{"formula": "Ba1 O3 Pd1", "sg": "C2/m", "xc": "HSE06", "unit cell volume (20 atoms) [Å³]": 298.4}
{"formula": "Cr1 Ga2 Ir1", "sg": "Fm-3m", "xc": "PET-OMat-S (machine-learned potential)", "unit cell volume (Z = 4) [Å³]": 228.5}
{"formula": "MnFe14Co", "sg": "Cmmm", "xc": "PBEsol", "unit cell volume (Z = 2) [Å³]": 346.5}
{"formula": "Rh9 Ti1 Zr2", "sg": "P-3m1", "xc": "PET-OMAD-S (machine-learned potential)", "unit cell volume (12 atoms) [Å³]": 173.6, "volume per atom [Å³]": 14.47}
{"formula": "Al3 Nb1 Ta2 Ti3 W3", "sg": "Cmm2", "xc": "HSE06", "unit cell volume (24 atoms) [Å³]": 392.8, "volume per atom [Å³]": 16.37}
{"formula": "TcNi6Ga", "sg": "P4/mmm", "xc": "PBEsol", "unit cell volume (Z = 1) [Å³]": 88.88}
{"formula": "Ga2 S2 Se2 Zn1", "sg": "P-42m", "xc": "r²SCAN", "unit cell volume (Z = 2) [Å³]": 312.6, "volume per atom [Å³]": 22.33}
{"formula": "In3 Se4", "sg": "C2/m", "xc": "r²SCAN+rVV10", "unit cell volume [Å³]": 361.6, "number of formula units Z": 2}
{"formula": "Al2 Cu1 Ir2 Mn1 Zr2", "sg": "P-4m2", "xc": "r²SCAN", "unit cell volume [Å³]": 121.8, "number of formula units Z": 1}
{"formula": "Li2Ti4N5", "sg": "P-3m1", "xc": "PBEsol", "unit cell volume (Z = 1) [Å³]": 98.78}
{"formula": "RbHf2Se6", "sg": "Immm", "xc": "r²SCAN+rVV10", "unit cell volume [Å³]": 454.3, "number of atoms in the cell": 18}
{"formula": "Au1 Ge1 Sc1", "sg": "P6_3mc", "xc": "PET-OMat-S (machine-learned potential)", "unit cell volume [Å³]": 114.0, "number of atoms in the cell": 6, "volume per atom [Å³]": 19.01}